Simulation summary

We ran r2SCAN on Sc6Cd2N (Fm-3m) and found that its cell volume V (Z = 4) is 724.0 Å³.
When tetragonal Eu₃Mg₄Y (No. 123) is calculated with PBEsol, the unit cell volume (8 atoms) is 235.0 Å³.